First-principles data

GaSb/Al0.125Ga0.875Sb on a (001) AlSb substrate
functional: HSE06 + spin-orbit coupling
conduction band step from GaSb to Al0.125Ga0.875Sb: 0.076 eV
valence band step from Al0.125Ga0.875Sb to GaSb: 0.064 eV
theoretical band gap of GaSb: 0.466 eV
theoretical band gap of Al0.125Ga0.875Sb: 0.606 eV

In0.375Al0.625As/AlAs0.5Sb0.5 on a (001) InP substrate
functional: HSE06 + spin-orbit coupling
conduction band step from In0.375Al0.625As to AlAs0.5Sb0.5: 0.234 eV
valence band step from AlAs0.5Sb0.5 to In0.375Al0.625As: -0.279 eV
theoretical band gap of In0.375Al0.625As: 1.611 eV
theoretical band gap of AlAs0.5Sb0.5: 1.566 eV